CrCo5 (space group Amm2) / DFT (r2SCAN) / E_hull 166 meV atom⁻¹ / cohesive energy 4.35 eV/atom / total DOS at the Fermi energy 0.86 per eV per atom / unenhanced Sommerfeld coefficient γ 12.18 mJ/(mol K²) / mass density 8.84 g/cm3
TiVW (space group Imma, No. 74) / DFT (r2SCAN) / E_hull 78 meV atom⁻¹ / cohesive energy 5.75 eV/atom / total DOS at the Fermi energy 1.50 per eV per atom / unenhanced Sommerfeld coefficient γ 10.62 mJ/(mol K²) / mass density 9.86 g/cm3 / E_form (SOC) 0.026 eV/atom
LiAg₅Cl₈ (space group I-4, No. 82) / DFT (r2SCAN) / E_hull 27 meV atom⁻¹ / cohesive energy 2.68 eV/atom / total DOS at the Fermi energy 0.63 per eV per atom / unenhanced Sommerfeld coefficient γ 20.6 mJ/(mol K²) / mass density 4.45 g/cm3
MgPd₄Cu₃ (space group P4/mmm, No. 123) / DFT (r2SCAN) / E_hull 2 meV atom⁻¹ / cohesive energy 4.04 eV/atom / total DOS at the Fermi energy 0.22 per eV per atom / unenhanced Sommerfeld coefficient γ 4.08 mJ/(mol K²) / mass density 9.71 g/cm3
Ag₄Au₃ (space group Immm, No. 71) / DFT (r2SCAN) / E_hull 0.0 meV atom⁻¹ / cohesive energy 3.18 eV/atom / total DOS at the Fermi energy 0.24 per eV per atom / unenhanced Sommerfeld coefficient γ 3.99 mJ/(mol K²) / mass density 13.97 g/cm3 / E_form (SOC) -0.072 eV/atom
IrNb9S20 (space group P-1) / r²SCAN+rVV10 / E_hull 52 meV atom⁻¹ / cohesive energy 5.45 eV/atom / total DOS at the Fermi energy 0.31 per eV per atom / unenhanced Sommerfeld coefficient γ 22.2 mJ/(mol K²) / mass density 4.70 g/cm3 / E_form (SOC) -1.110 eV/atom
Ca₈Mn₅Ti₃O₂₃ (space group Pmm2, No. 25) / r²SCAN+U / E_hull 83 meV atom⁻¹ / total DOS at the Fermi energy 0.04 per eV per atom / unenhanced Sommerfeld coefficient γ 3.1 mJ/(mol K²) / mass density 4.17 g/cm3
Hf₂Ni₂Pt (space group P4/mbm, No. 127) / DFT (r2SCAN) / E_hull 35 meV atom⁻¹ / cohesive energy 6.30 eV/atom / total DOS at the Fermi energy 0.72 per eV per atom / unenhanced Sommerfeld coefficient γ 8.45 mJ/(mol K²) / mass density 14.47 g/cm3 / E_form (SOC) -0.756 eV/atom
Rh₄IrZn (space group Pmmm, No. 47) / DFT (r2SCAN) / E_hull 65 meV atom⁻¹ / cohesive energy 5.15 eV/atom / total DOS at the Fermi energy 1.21 per eV per atom / unenhanced Sommerfeld coefficient γ 17.16 mJ/(mol K²) / mass density 13.47 g/cm3 / E_form (SOC) -0.099 eV/atom
Sc3Cu2Zn9 (space group Immm) / DFT (r2SCAN) / E_hull 29 meV atom⁻¹ / cohesive energy 2.66 eV/atom / total DOS at the Fermi energy 0.49 per eV per atom / unenhanced Sommerfeld coefficient γ 16.2 mJ/(mol K²) / mass density 6.48 g/cm3
Rb₃CaCe₂Se₆ (space group C2/m, No. 12) / r²SCAN+rVV10 / E_hull 0.0 meV atom⁻¹ / cohesive energy 4.40 eV/atom / total DOS at the Fermi energy 0.91 per eV per atom / unenhanced Sommerfeld coefficient γ 25.8 mJ/(mol K²) / mass density 4.58 g/cm3
MoIr₂Si₃ (space group Pmc2₁, No. 26) / DFT (r2SCAN) / E_hull 105 meV atom⁻¹ / cohesive energy 6.18 eV/atom / total DOS at the Fermi energy 0.72 per eV per atom / unenhanced Sommerfeld coefficient γ 10.14 mJ/(mol K²) / mass density 10.81 g/cm3 / E_form (SOC) -0.519 eV/atom
Sc₄Sn₃ (space group I-43d, No. 220) / DFT (r2SCAN) / E_hull 13 meV atom⁻¹ / cohesive energy 4.42 eV/atom / total DOS at the Fermi energy 0.18 per eV per atom / unenhanced Sommerfeld coefficient γ 2.94 mJ/(mol K²) / mass density 5.32 g/cm3 / E_form (SOC) -0.725 eV/atom
LaZr₂ (space group Cmcm, No. 63) / DFT (r2SCAN) / E_hull 113 meV atom⁻¹ / cohesive energy 4.99 eV/atom / total DOS at the Fermi energy 0.64 per eV per atom / unenhanced Sommerfeld coefficient γ 4.50 mJ/(mol K²) / mass density 6.42 g/cm3
MoCoRh2 (space group Cmcm) / DFT (r2SCAN) / E_hull 37 meV atom⁻¹ / cohesive energy 5.46 eV/atom / total DOS at the Fermi energy 0.62 per eV per atom / unenhanced Sommerfeld coefficient γ 5.80 mJ/(mol K²) / mass density 11.2 g/cm3
ScVFe (space group Imma) / DFT (r2SCAN) / E_hull 39 meV atom⁻¹ / cohesive energy 4.51 eV/atom / total DOS at the Fermi energy 0.51 per eV per atom / unenhanced Sommerfeld coefficient γ 3.57 mJ/(mol K²) / mass density 5.29 g/cm3